With r2SCAN meta-GGA, we obtain for Ir2O2F3 (space group C2/c, monoclinic) an electrons per atom (filled shells, Ir 5d) of 6.8, a band centre from the Fermi level (filled shells, Ir 5d) of -3.33 eV, an electrons per atom (filled shells, O 2p) of 4.8, a band centre from the Fermi level (filled shells, O 2p) of -6.08 eV, an electrons per atom (filled shells, F 2p) of 5.6 and a band centre from the Fermi level (filled shells, F 2p) of -6.11 eV.
With r²SCAN with HSE06 band edges, we obtain for Mn on Zn's site in Ag2ZnGeSe4 (space group I-4) (in the growth that favours it most) (remark: further charges may be stable) a formation energy with Fermi level at valence band top (charge -1) of 1.70 eV.
With r2SCAN meta-GGA, we obtain for Nd4HgS2 (space group R-3m, rhombohedral) a bulk modulus of 59 GPa.
With r²SCAN+U, we obtain for LiV2O5 (space group Pnma, orthorhombic) a mean Bader charge (Li) of 0.92 e.
Calculations on Cs4EuSn3Se9 (space group R3, rhombohedral) with r²SCAN+rVV10 yield a mean Bader charge (Cs) of 0.80 e, a mean Bader charge (Eu) of 1.52 e, a mean Bader charge (Sn) of 1.24 e and a mean Bader charge (Se) of -0.94 e.
With r²SCAN+rVV10, we obtain for SrTiN2(001) (P4/nmm) on La2Sn2O7(100) (Fd-3m) a shortest distance across of 2.07 Å.
Calculations on Y2O2Se (space group P-3m1, trigonal) (+1.2% biaxial strain in the (0001) plane) with r2SCAN meta-GGA yield an energy relative to the unstrained cell of 3.262 meV/atom and a mean in-plane stress, positive in tension of 2.595 GPa.
With r²SCAN+rVV10, we obtain for C22H30N12NiO8 (space group P-1, triclinic) an energy above hull of 186 meV/atom, a cohesive energy of 4.75 eV/atom and a density of 1.66 g/cm³.
With r2SCAN meta-GGA, we obtain for Ba3Sn2 (space group P43212, tetragonal) (remark: signs depend on the cell's orientation) a Pockels coefficient (r41) of -0.73 pm/V.
Calculations on holes in Ca2GeSe3 (space group Immm) with HSE06 with spin–orbit coupling yield a Seebeck coefficient at 300 K (doping 1e+18 per cm³) of 635 μV/K, a Seebeck coefficient at 300 K (doping 1e+19 per cm³) of 438 μV/K, a Seebeck coefficient at 300 K (doping 1e+20 per cm³) of 246 μV/K and a Seebeck coefficient at 300 K (doping 1e+21 per cm³) of 65 μV/K.
Calculations on Sr3CoNbO7 (space group I41cd, tetragonal) with r²SCAN+U yield a mean Bader basin volume (Sr) of 16.5 Å³, a mean Bader basin volume (Co) of 7.7 Å³, a mean Bader basin volume (Nb) of 8.8 Å³ and a mean Bader basin volume (O) of 13.7 Å³.
With r²SCAN with spin–orbit coupling, we obtain for CaSiP2 (space group P41212, tetragonal) a r2SCAN gap with the coupling of 1.28 eV.
Calculations on La3BeVS7 (space group P63, hexagonal) with r2SCAN meta-GGA yield a calculated band gap of 0.19 eV.
Calculations on Na10Be4Si4O17 (space group P-43m, cubic) with r2SCAN meta-GGA yield a bulk modulus of 76 GPa.
Calculations on NpAsTe (space group P21/m) with r²SCAN+rVV10 yield a sizes of spin moments (with spin-orbit coupling, Np) of 3.51 μB.
With DFT (PBEsol), we obtain for TiRuGe (space group P-6m2, hexagonal) an energy of formation of -0.53 eV/atom.